Values from experiment

- Gd3Sc2Ga3O12 (garnet, Ia-3d, 160 atoms per cell, single crystal): unit cell volume (experimental) 1981 Å³, or 12.38 Å³ per atom